Computed values

According to rVV10, bulk Janus 3R-MoSSe has a cell volume V (hexagonal axes) of 178.3 Å³, a number of formula units Z of 3 and a volume per atom of 19.81 Å³.